At the DFT-r2SCAN level, NiCr$_{3}$S$_{6}$ (space group R$\bar{3}$, no. 148) (at T = 600 K) shows a median speed (heat carriers along the worst direction) of 2.0 km/s and a median lifetime (heat carriers along the worst direction) of 5.4 ps. According to DFT-r2SCAN, Sr2Si2O5(OH)2·H2O (space group Fdd2) (at 300 K) has a median speed (heat carriers) of 2.7 km/s. At the r2SCAN+rVV10 level, K$_{2}$SiAs$_{2}$ (space group Ibam, no. 72) (at T = 600 K) shows a median speed (heat carriers along the worst direction) of 1.5 km/s and a median lifetime (heat carriers along the worst direction) of 3.5 ps. According to DFT-r2SCAN, SrTi(BO$_{3}$)$_{2}$ (space group R$\bar{3}$, no. 148) (at T = 600 K) has a median speed (heat carriers along the worst direction) of 2.2 km/s and a median lifetime (heat carriers along the worst direction) of 3.5 ps.